Calculated properties

| Compound | Symmetry | System | Theory | Remark | Result | experiment |
|---|---|---|---|---|---|---|
| RbNi2F6 | Fd-3m | - | r2SCAN+U | - | G 31.6 GPa; E 81.4 GPa; Poisson's coefficient ν 0.29; density 4.13 g/cm3; K 64.4 GPa; universal anisotropy index A^U 0.01 | - |
| Mg4Al11Ge4BN20 | P1 | - | r2SCAN, of the electrons alone, at long wavelengths | - | double refraction 0.040; refr. index 2.108 | - |
| CdZn4Se4Te | R3m | (11-20)-oriented surface, 8.2 Å thick film | hybrid DFT (HSE06) | - | computed energy gap 2.45 eV | - |
| Ni3Pt12Cu | P4/mmm | - | DFT (r2SCAN) | - | density 18.7 g/cm3 | - |
| ScRuSn | I4/mmm | - | DFT (r2SCAN) | metallic, and in good metals electrons carry most of the heat | K/G 2.08; longitudinal sound velocity 4.61 km s⁻¹; transverse elastic wave velocity v_t 2.50 km s⁻¹; average speed of sound 2.78 km s⁻¹; characteristic Debye temperature Θ 304 K; glass limit of κ_lat 0.72 W/(m·K) | - |
| Sc2Pd9In | P4/mmm | - | DFT (r2SCAN) | - | interband ε_2 at 0.5 eV 69; interband ε_2 at 0.75 eV 38; interband ε_2 at 1 eV 19; interband ε_2 at 1.25 eV 16; interband ε_2 at 1.5 eV 18; interband ε_2 at 2 eV 27 | - |
| CoNb3S6 | P6322 | - | DFT (r2SCAN) | - | d_NN(Co–S) 2.41 angstrom; d_NN(Nb–S) 2.47 angstrom | - |
| Ag3NbS4 | P-43m | hole-type charge carriers | HSE06 + spin-orbit coupling | - | S at carrier concentration 1e+18 cm⁻³ and T = 300 K 556 uV/K; S at carrier concentration 1e+19 cm⁻³ and T = 300 K 364 uV/K; S at carrier concentration 1e+20 cm⁻³ and T = 300 K 200 uV/K; S at carrier concentration 1e+21 cm⁻³ and T = 300 K 73 uV/K | - |
| MgZr3N | Pmmm | - | PET-OMAD-S (machine-learned potential) | - | ΔH_f -0.83 eV atom⁻¹ | - |
| Yb2MgReO6 | P21/c | - | DFT (r2SCAN) | - | N(E_F) with SOC 0.68 per eV per atom | - |
| Sr2CoWO6 | P-1 | - | r2SCAN+U | - | net magnetization 0.00 Bohr magnetons per atom | - |
| Cs2GaAcI6 | C2/m | - | r2SCAN+rVV10 | - | Ac 5f PDOS per atom integrated over occupied states 0.5; Ac 5f-band center vs. VBM (occupied states) -2.23 eV; I 5p PDOS per atom integrated over occupied states 5.4; I 5p-band center vs. VBM (occupied states) -1.80 eV | - |
| CsBiSnCl6 | P312 | - | r2SCAN+rVV10 | - | size of the Bi NMR quadrupolar coupling C_Q 0.539 MHz; max. NQR freq. (Bi) 0.090 MHz; EFG tensor eigenvalue V_zz for Sn 1.00 ×10²¹ V/m²; EFG asymmetry (Sn) 0.00; EFG tensor eigenvalue V_zz for Cl -6.97 ×10²¹ V/m²; EFG asymmetry (Cl) 0.98 | - |
| MgFeF5 | P21/c | - | r2SCAN+U | - | phonon cutoff frequency 705 cm-1; highest longitudinal-optic mode frequency at the Brillouin zone centre 705 cm-1; DOS-weighted average phonon frequency ω_av 299 cm-1; Debye characteristic temperature from the first moment of the phonon spectrum 574 K; largest gap in the vibrational density of states (VDOS) 0 cm-1; ZPVE 55.7 meV atom⁻¹ | - |
| Rb2NaLuCl6 | Fm-3m | - | r2SCAN+rVV10 | - | splitting of the top two valence bands 0.00 eV | - |
| BaCo2V2O8 | R-3 | - | r2SCAN+U | - | EFG tensor eigenvalue V_zz for Ba 2.15 ×10²¹ V/m²; EFG asymmetry (Ba) 0.00; size of the Ba NMR quadrupolar coupling C_Q 12.3 MHz; max. NQR freq. (Ba) 6.13 MHz; EFG tensor eigenvalue V_zz for Co 10.3 ×10²¹ V/m²; EFG asymmetry (Co) 0.00 | - |
| Pd3CuAl4 | R3 | - | DFT (r2SCAN) | - | ΔH_f -0.76 eV atom⁻¹ | - |
| LaTi2Ga4 | I4/mmm | - | DFT (r2SCAN) | metallic, and in good metals electrons carry most of the heat | K/G 3.05; longitudinal sound velocity 4.51 km s⁻¹; transverse elastic wave velocity v_t 2.15 km s⁻¹; average speed of sound 2.42 km s⁻¹; characteristic Debye temperature Θ 271 K; glass limit of κ_lat 0.69 W/(m·K) | - |
| Ti2Ta3W | P-1 | - | DFT (r2SCAN) | metallic, and in good metals electrons carry most of the heat | K/G 2.62; longitudinal sound velocity 4.56 km s⁻¹; transverse elastic wave velocity v_t 2.29 km s⁻¹; average speed of sound 2.57 km s⁻¹; characteristic Debye temperature Θ 296 K; glass limit of κ_lat 0.76 W/(m·K) | - |
| amorphous Hf0.59La0.36Mg0.05O1.77 | - | - | r2SCAN+rVV10 | a learned potential made the glass | density 7.912 g/cm3; E 113.026 GPa; avg. CN of cations 6.412; mean bond distance 2.248 angstrom; formation energy per atom -3.726 eV atom⁻¹ | - |
| orpiment (As2S3) | P21/c | - | hybrid DFT (HSE06) | - | computed lowest direct bandgap 2.94 eV; computed E_gap with SO coupling 2.72 eV | band gap = 2.5 eV (monoclinic); As2S3 (phase not stated): smallest direct gap = 2.9 eV (single crystal, 10 K, strong direct-transition edge, optical absorption) |
| Rh3PdSn2 | Pmc21 | - | DFT (r2SCAN) | - | bandwidth of hyperbolic dispersion 0.00 eV; mean imaginary part of the interband dielectric function from 800 to 2500 nm 47 | - |
| KInO2 | R-3m | - | DFT (r2SCAN) | - | atomic volume 16.9 Å³/atom | - |
| BaNiAs | P-6m2 | - | DFT (PBEsol) | - | lowest zone-center optical phonon frequency (negative if imaginary) 95.87 cm-1 | - |